Simulation summary

Ba$_3$Ir$_2$MnO$_9$ in P6$_3$/mmc | r²SCAN (remark: another spin order may be lower) | magnetic moment 6.86 μB/formula unit
InMn$_2$O$_6$Sc in R3 | r²SCAN+U | total magnetic moment 8.0 μB/formula unit
CePtSi$_2$ in Cmcm | GGA-PBE | magnetic moment 0.37 μB/formula unit
CdCs$_4$Se$_4$Sr in I222 | r²SCAN+rVV10 | magnetic moment 0.00 μB per formula unit